Simulation summary

LaYS2 (space group R3m) was studied in r2SCAN meta-GGA, where its imaginary dielectric function ε2 (interband only) at 0.5 eV equals 13, its imaginary dielectric function ε2 (interband only) at 0.75 eV equals 50, its imaginary dielectric function ε2 (interband only) at 1 eV equals 52, its imaginary dielectric function ε2 (interband only) at 1.25 eV equals 30, its imaginary dielectric function ε2 (interband only) at 1.5 eV equals 13 and its imaginary dielectric function ε2 (interband only) at 2 eV equals 3.9. Within r2SCAN+rVV10, MgSnSb (space group Cm) is found to have a PDOS(EF) of tin 5s orbitals per eV per atom of Sn of 0.012, a PDOS(EF) of tin 5p orbitals per eV per atom of Sn of 0.036, a PDOS(EF) of antimony 5s orbitals per eV per atom of Sb of 0.001 and a PDOS(EF) of antimony 5p orbitals per eV per atom of Sb of 0.047. Within r2SCAN meta-GGA, SrAl2Si2 (space group Pnma) is found to have an elastic constant C44 of 24.3 GPa, an elastic constant C55 of 32.3 GPa and an elastic constant C66 of 36.5 GPa. The O_As defect in CdGeAsP (space group I2₁2₁2₁, no. 24) was studied in r2SCAN with HSE06 band edges, where its emission bandwidth at room temperature for hole capture by a center of charge 0 equals 0.28 eV.